crystal, symmetry, case, functional, result
Mn6Te5S, R3, "+1.6% uniaxial strain along [11-20], other dimensions held", r²SCAN, magnetic moment 0.00 μB per atom
Ge2ON2, Imm2, -, r²SCAN, static dielectric constant 7.3